cubic barium tungsten aluminum oxide Ba2WAlO6 (Fm-3m, No. 225) was studied in r²SCAN, where its unit cell volume equals 498.9 Å³ and its number of formula units Z equals 4.
Within HSE06, tetragonal intermetallic BaPtSn3 (I4mm, No. 107) is found to have a unit cell volume of 269.1 Å³, a number of atoms in the cell of 10 and a volume per atom of 26.91 Å³.